{"compound": "AlB2-type NbB2", "method": "BEEF-vdW", "unit cell volume [Å³]": 27.82, "number of formula units Z": 1}
{"compound": "CaSn2S3", "space_group": "I4/mmm", "method": "PET-OMAD-S (machine-learned potential)", "unit cell volume [Å³]": 280.7, "number of atoms in the cell": 12}
{"compound": "Ca3NSb", "space_group": "Pm-3m", "method": "PBEsol", "unit cell volume [Å³]": 111.3, "number of atoms in the cell": 5}
{"compound": "monoclinic Sr2W2N5", "space_group": "C2/m", "method": "r2SCAN", "unit cell volume (Z = 2) [Å³]": 280.1, "volume per atom [Å³]": 15.56}
{"compound": "monoclinic Hf2TiZrN4", "space_group": "P2/m", "method": "MACE-MPA-0 (machine-learned potential)", "unit cell volume [Å³]": 91.03, "number of formula units Z": 1, "volume per atom [Å³]": 11.38}
{"compound": "tetragonal Nb9Co4Ge", "space_group": "I4/mcm", "method": "r2SCAN", "unit cell volume [Å³]": 872.5, "number of atoms in the cell": 56}
{"compound": "YUBi2", "space_group": "P4/mmm", "method": "PBEsol", "unit cell volume (Z = 1) [Å³]": 121.4, "volume per atom [Å³]": 30.35}
{"compound": "tetragonal Hf2TiSiO8", "space_group": "I-4m2", "method": "PBEsol", "unit cell volume [Å³]": 275.5, "number of formula units Z": 2}
{"compound": "Sc3Pt2In", "space_group": "P4/mmm", "method": "PET-OMat-S (machine-learned potential)", "unit cell volume (6 atoms) [Å³]": 117.9}
{"compound": "hexagonal NbMo2CN2", "space_group": "P-6m2", "method": "r2SCAN", "unit cell volume [Å³]": 62.39, "number of atoms in the cell": 6}
{"compound": "orthorhombic Nb2Mo2Ge3Si5", "space_group": "Amm2", "method": "optB88-vdW", "unit cell volume [Å³]": 365.3, "number of formula units Z": 2, "volume per atom [Å³]": 15.22}
{"compound": "tetragonal W2RuPt", "space_group": "I4/mmm", "method": "PET-OMat-S (machine-learned potential)", "unit cell volume [Å³]": 121.7, "number of formula units Z": 2}
{"compound": "monoclinic LiTl3Te2Se6", "space_group": "C2/m", "method": "r2SCAN+rVV10", "unit cell volume [Å³]": 642.7, "number of atoms in the cell": 24}
{"compound": "tetragonal TaPt6Sn", "space_group": "P4/mmm", "method": "PBEsol", "unit cell volume (Z = 1) [Å³]": 126.4}
{"compound": "TiCu2Al", "space_group": "Fm-3m", "method": "PBEsol", "unit cell volume (16 atoms) [Å³]": 211.4}
{"compound": "orthorhombic PtCo3", "space_group": "Cmmm", "method": "MACE-MPA-0 (machine-learned potential)", "unit cell volume (8 atoms) [Å³]": 99.00}